First-principles data

Te3Se (#229) was studied in HSE06, where its calculated band gap equals 0.00 eV.
Within SOGGA, Mg2Sn2P3As (#5) ((001)-plane biaxial strain: +2.25%) is found to have a calculated band gap of 0.92 eV.
Within r2SCAN, a (100)-oriented SrO3 surface (#41) (17.6 Å slab) is found to have a calculated band gap of 2.84 eV.
La2Zn4Al3Sn (#115) was studied in r2SCAN, where its calculated band gap equals 0.00 eV.
MgFeCr4O8 (#216) was studied in HSE06, where its calculated band gap equals 2.85 eV.
Within r2SCAN+rVV10, LiBa2NbO6 (#225) is found to have a calculated band gap of 0.00 eV.
Within LDA, CrAl2 (#141) is found to have a calculated band gap of 0.00 eV.
Y3AsTe3 (P63/m) was studied in HSE06, where its calculated band gap equals 0.57 eV.